First-principles data

- trigonal Zn2Pd2SrBa [P-3m1]: HSE06 unit cell volume 155.2 Å³, number of formula units Z 1
- monoclinic GaBiO3 [Cm]: r2SCAN volume of the conventional unit cell (10 atoms) 130.2 Å³
- monoclinic Ti3Ta5C4 [Cm]: r2SCAN+SOC cell volume 323.9 Å³, number of formula units Z 2
- trigonal GaInAsBi [P3m1]: PET-OMat-S (machine-learned potential) unit cell volume 126.6 Å³, number of formula units Z 1